Y₂PtSe [Cmcm, no. 63]
functional: DFT-r2SCAN
Vzz at the Se nucleus: 3.11 ×10²¹ V/m²
selenium electric field gradient (EFG) asymmetry parameter: 0.00

CuReO4 [P21/c]
functional: r2SCAN+U+rVV10
computed minimum direct energy gap: 1.03 eV

C₁₈H₂₁O₆P [P1, no. 1]
functional: r2SCAN with spin–orbit coupling
valence-band spin splitting: 0.00 meV
conduction-band spin splitting Δc: 0.00 meV

TaVPd₄ [C2/m, no. 12]
functional: DFT-r2SCAN
V/N: 15 A^3/atom

FePtPdMn [I-4m2, no. 119]
functional: PBEsol+DMFT
remark: not the ground state
largest lasting magnetic moment of any d shell in the paramagnetic regime: 3.794 μB
largest instantaneous d-electron local moment: 3.917 μB

ordered BaGa₀.₅Al₃.₅ [P-4m2, no. 115]
functional: DFT-r2SCAN
volume-specific absorption cross-section σ_abs/V of a small sphere in H₂O (400–700 nm): 9.8 μm²/μm³
volume-specific absorption cross-section σ_abs/V of a small sphere in H₂O (700–1350 nm): 4.6 μm²/μm³

RaGaAlO₄ [P321, no. 150]
functional: DFT-r2SCAN
hole effective mass in the ab plane: 22 m0
c-axis hole mass mh,c: 3.4 m0

Mo₂Co₃Si Laves phase
functional: DFT-r2SCAN
Js: 0.11 T
spin polarization at the Fermi level: -19 %

layered LiVO2 [R-3m]
functional: B3LYP
V/N: 9 A^3/atom

KLi₂LaCl₆ [R3, no. 146]
functional: r2SCAN+rVV10
minimum lithium–chlorine bond distance d_min: 2.49 Å
minimum lanthanum–chlorine bond distance d_min: 2.81 Å
minimum potassium–chlorine bond distance d_min: 3.00 Å

SrSeBr [Cmce, no. 64]
functional: r2SCAN+rVV10
Vzz at the Sr nucleus: 2.53 ×10²¹ V/m²
strontium electric field gradient (EFG) asymmetry parameter: 0.59
magnitude of the Sr quadrupole coupling constant: 18.7 MHz
highest zero-field quadrupole resonance frequency of the Sr nuclei: 3.02 MHz
Vzz at the Se nucleus: 53.6 ×10²¹ V/m²
selenium electric field gradient (EFG) asymmetry parameter: 0.22

P-6m2 MoP(0001) on I-42d CuInS2(101)
functional: r2SCAN+rVV10
remark: this method failed a lab check: work of separation
interfacial work of separation: 3.01 J m⁻²

Ca₃PuN₄ [C2/m, no. 12]
functional: DFT-r2SCAN
depth of the other spin channel's band edge below the valence band maximum: 0.59 eV
spin splitting between the conduction band edges: 0.29 eV

La2AuIn3 [Pmm2]
functional: DFT-r2SCAN
minimum gold–indium bond distance d_min: 2.79 Å
In–In nearest-neighbor distance: 2.87 Å
minimum lanthanum–gold bond distance d_min: 3.35 Å
minimum lanthanum–indium bond distance d_min: 3.35 Å

Ir₃Au [R-3m, no. 166], biaxial ε∥ = +2%, (0001) plane
functional: DFT-r2SCAN
strain perpendicular to the (0001) plane: -1.456 %

ordered Mg₀.₄Cd₀.₆Te₀.₂S₀.₈ [I-4m2, no. 119], S_Te, growth conditions giving the lowest defect formation energy
functional: r2SCAN+rVV10 with HSE06 band edges
remark: Its formation energy is below zero at every Fermi level, so either the crystal takes up this defect in bulk, or a competing phase that would limit it isn't listed
formation energy (EF = Eg/2): -0.20 eV

BiSbTe₃ [Cm, no. 8]
functional: rVV10
G_Hill: 15.69 GPa
Young's modulus (Voigt–Reuss–Hill average): 40.48 GPa
Γ-point frequency of the computational cell's topmost phonon branch: 147.5 cm^-1
ΔH_mix relative to Bi₂Te₃ (R3m) and Sb₂Te₃ (R3m): 0.693 meV/atom
VRH Poisson's ratio: 0.290

SrSc₂S₄ [Cmcm, no. 63]
functional: DFT-r2SCAN
single-crystal elastic constant C44: 36.4 GPa
single-crystal elastic constant C55: 41.4 GPa
single-crystal elastic constant C66: 54.9 GPa

MgMnPd₂ [I4/mmm, no. 139]
functional: DFT-r2SCAN
average partial charge on magnesium by Bader partitioning: 1.59 e
average partial charge on manganese by Bader partitioning: 0.72 e
average partial charge on palladium by Bader partitioning: -1.16 e

MgNiGe2O6 [C2/c]
functional: r2SCAN+U
splitting between the top valence band and the next same-spin band: 0.00 eV

AgSn₂Te₃ [P-3m1, no. 164]
functional: DFT-r2SCAN
bulk modulus: 50 GPa

BaZrO₃(100)/cubic GeTe(100) junction
functional: r2SCAN+rVV10 with HSE06 band edges
barrier height for holes going from the film to the substrate: -1.79 eV
barrier height for electrons going from the substrate to the film: 2.61 eV

SrZn₂As₂ [I4/mmm, no. 139]
functional: DFT-r2SCAN
electron mass m* in the basal (ab) plane: 0.18 m0
me* along c: 1.1 m0

TlSr₂SbO₆ [P2₁/c, no. 14]
functional: DFT-r2SCAN
5p-projected electron count per Sb site in the occupied bands: 1.1
centre of gravity of the occupied Sb 5p states with respect to the top of the valence band: -3.90 eV
2p-projected electron count per O site in the occupied bands: 5.1
centre of gravity of the occupied O 2p states with respect to the top of the valence band: -1.57 eV

Ta₃Cr₈Si₈ [Pnma, no. 62]
functional: DFT-r2SCAN
N(EF) with SOC: 0.54 per eV per atom
binding energy per atom relative to free atoms (SOC included): 4.96 eV per atom

AgScCr2O8 [I-4m2], electrons
functional: HSE06 with spin–orbit coupling
thermoelectric power (TEP) at 300 K with doping of 1e+18 per cubic centimetre: -525 uV/K
thermoelectric power (TEP) at 300 K with doping of 1e+19 per cubic centimetre: -329 uV/K
thermoelectric power (TEP) at 300 K with doping of 1e+20 per cubic centimetre: -148 uV/K
thermoelectric power (TEP) at 300 K with doping of 1e+21 per cubic centimetre: -38 uV/K

Sn₅GeSi₃C [Cm, no. 8], biaxial ε∥ = -3%, (001) plane
functional: DFT-HSE06
V/N: 24 A^3/atom

Na₂ReCl₆ [R-3, no. 148]
functional: DFT-HSE06
computed bandgap energy: 3.0 eV

Ti₆RhAu [Pm-3, no. 200]
functional: DFT-r2SCAN
density of states at the Fermi energy: 0.81 per eV per atom

Sr₆CaHf(BO₃)₆ [R-3, no. 148], Li_Sr
functional: r2SCAN with HSE06 band edges
remark: further charges may be stable
zero-phonon line (ZPL) for electron capture at q = 0: 4.81 eV
structural relaxation energy after a defect of charge 0 captures an electron: 1.42 eV
average vibrational quantum for electron capture by a centre of charge 0: 83 meV
lower bound to the Huang-Rhys S factor for electron capture at a centre in charge state 0: 17.1
classical electron capture barrier ΔEb (initial charge 0): 2.03 eV
photoluminescence peak energy for radiative recombination of a conduction-band electron with the defect in charge state 0: 3.39 eV

Sr2Mg4Sn3Ge [P-4m2]
functional: DFT-r2SCAN
5s-projected electron count per Sn site in the occupied bands: 1.7
EF-referenced center of mass of the occupied Sn 5s partial DOS: -7.31 eV
5p-projected electron count per Sn site in the occupied bands: 4.2
EF-referenced center of mass of the occupied Sn 5p partial DOS: -1.99 eV
4s-projected electron count per Ge site in the occupied bands: 1.8
EF-referenced center of mass of the occupied Ge 4s partial DOS: -8.09 eV

ZrNbAl [P6₃/mmc, no. 194]
functional: DFT-HSE06
lowest ω_opt(Γ) (< 0 if imaginary): 110.2 cm^-1